FePt2Ni in P-6m2 by revPBE (remark: another spin order may be lower) -> net moment 4.19 μB/formula unit
LiRhN in P-6m2 by PBEsol -> total spin moment 0.00 μB per formula unit